| Crystal | Symmetry | Method | Result |
|---|---|---|---|
| SrZn5 | P6/mmm | r2SCAN | cell volume (Z = 1) 109.1 Å³ |
| Y2ScAlN4 | R3m | r2SCAN | cell volume (hexagonal axes) 293.7 Å³; number of atoms in the cell 24 |
| Pb4SSe2Te | P2/m | SevenNet-0 (machine-learned potential) | cell volume 245.7 Å³; number of formula units Z 1 |
| Rb2YScS4 | P-3m1 | PBEsol | cell volume (Z = 1) 199.4 Å³; volume per atom 24.92 Å³ |
| RbMg4AlV4Si16O48 | P-1 | r2SCAN | cell volume 977.5 Å³; number of formula units Z 1 |
| LiSbF6 | R-3 | PBEsol | cell volume (hexagonal axes) 327.8 Å³; number of formula units Z 3 |
| KBiHf2O6 | Fm-3m | MACE-MPA-0 (machine-learned potential) | cell volume 560.9 Å³; number of atoms in the cell 40 |
| Li3GaH6 | R-3 | r2SCAN | cell volume (hexagonal axes) 524.4 Å³; number of atoms in the cell 60 |
| Ag2CdSnBr6 | R3 | PBEsol | cell volume (hexagonal axes) 846.7 Å³; number of atoms in the cell 30 |
| CsKMg2BiSb | Aem2 | HSE06 | cell volume 1731 Å³; number of formula units Z 8 |
| Gd3FeO6 | Cmc2_1 | r2SCAN | cell volume 554.8 Å³; number of formula units Z 4 |
| elpasolite K2NaScF6 | - | r2SCAN+rVV10 | cell volume (Z = 4) 588.8 Å³ |